Simulation summary

We ran r²SCAN on TiAu in P4/mmm and found that its N(EF) including spin-orbit coupling is 0.75 per eV per atom. When MnIr3 in Pmmn is calculated with r²SCAN, the N(EF) including spin-orbit coupling is 1.00 per eV per atom and the E_coh (SOC) is 5.80 eV atom⁻¹. We ran r²SCAN on Ti2Ir5AlB2 in P4/mbm and found that its N(EF) including spin-orbit coupling is 0.43 per eV per atom and its E_coh (SOC) is 6.52 eV atom⁻¹. We ran r2SCAN+rVV10 on Bi2SbSe3 in P-3m1 and found that its N(EF) including spin-orbit coupling is 0.10 per eV per atom.